DFT results

Formula; Symmetry; System; Method; Remark; Average electron effective mass [m0]
BaSrGdNbO6; P-1; -; r2SCAN; -; 0.87
rhombohedral I6In2NaY; R3; -; PBEsol; -; 1.39
hexagonal Ca2O12RaY6; P-6; -; r2SCAN; -; 0.57
tetragonal H8Si; I-4m2; pressurized to 1 GPa; r²SCAN+D3(BJ); doubtful; 0.72
La2CCl2; P-3m1; -; PBEsol+U+SOC; -; 0.52
orthorhombic K2LiP; Cmcm; -; r²SCAN+rVV10; -; 0.24
monoclinic AlIn5P6; Pm; +1.5% (010) biaxial strain; GLLB-SC; -; 0.10
triclinic C10H10Cl2CdN6O2; P-1; -; rVV10; doubtful; 4.16
cubic Br3CLiN2Sr2; Fd-3m; -; r2SCAN; -; 0.39
β-CCuNS; R3m; -; r2SCAN; -; 1.51
triclinic Al2O9P2Tl2; P-1; -; r2SCAN; -; 1.40
monoclinic Cd2K2PbTe4; C2/m; -; LMBJ; doubtful; 0.45
monoclinic BeKP; C2/m; -; r2SCAN; -; 0.98
CsNa4CuO2Se; P4/mmm; -; HSE12; -; 0.65
orthorhombic CsMoO6Ta; Imma; -; r2SCAN; -; 2.80
cubic KO2Rh; Fd-3m; -; PBEsol; -; 1.59